Computed values

compound; space group; case; theory; remark; charge-state +2 formation energy (E_F at the VB maximum) [eV]; charge-state +1 formation energy (E_F at the VB maximum) [eV]; charge-state 0 formation energy (E_F at the VB maximum) [eV]
wurtzite ZnO; P63mc; interstitial Mg, in the growth that favours it most; r2SCAN with HSE06 band edges; further charges may be stable; -1.71; 0.68; 3.18